{"formula": "C₁₀H₁₃NO", "sg": "P1, no. 1", "xc": "r²SCAN+rVV10", "2p-projected electron count per N site in the occupied bands": 4.1, "N 2p-band center vs. VBM (occupied states) [eV]": -5.16}
{"formula": "4H-silicon carbide", "case": "Si_{C}-S_{C} pair", "xc": "r2SCAN", "pairing energy (S_{C}²⁺ + Si_{C}⁰ ⇌ (S_{C}–Si_{C})²⁺, positive = bound) [eV]": -0.02, "pairing energy (S_{C}¹⁺ + Si_{C}⁰ ⇌ (S_{C}–Si_{C})¹⁺, positive = bound) [eV]": -0.03, "pairing energy (S_{C}⁰ + Si_{C}⁰ ⇌ (S_{C}–Si_{C})⁰, positive = bound) [eV]": -0.02}